formula  space group  theory  result
SrPtSn2  Cmcm  AM05  electronic density of states near the Fermi level (within about 0.2 eV) 0.446 states/eV per atom
Y₂RuSi  Amm2  HSE06  electronic density of states near the Fermi level (within about 0.2 eV) 0.351 states/eV per atom; average Fermi velocity 4.014 10⁵ m/s; G_VRH 35.35 GPa; Young's modulus (Voigt–Reuss–Hill average) 93.83 GPa; Poisson's ratio νH in the Hill approximation 0.327; polycrystalline longitudinal sound velocity 4.842 km/s